- LiGe<sub>2</sub>N<sub>3</sub> [Cmc2<sub>1</sub>, No. 36]: r2SCAN (remark: signs depend on the cell's orientation) ionic Pockels coefficient r13 0.04 pm/V, ionic Pockels coefficient r23 -0.21 pm/V, ionic Pockels coefficient r51 0.27 pm/V, ionic Pockels coefficient r33 -0.98 pm/V, ionic Pockels coefficient r42 0.20 pm/V
- Ba<sub>3</sub>As<sub>2</sub>P [P-62m, No. 189]: r²SCAN and r²SCAN+rVV10 (remark: signs depend on the cell's orientation) ionic Pockels coefficient r11 -0.26 pm/V